DFT results

| Formula | Symmetry | Theory | Remark | Density of states within about 0.2 eV of the Fermi energy [states/eV per atom] |
|---|---|---|---|---|
| NaNbF3 | Imma | r2SCAN meta-GGA | doubtful: a missing or small moment may come from starting with too little spin, or none | 0.505 |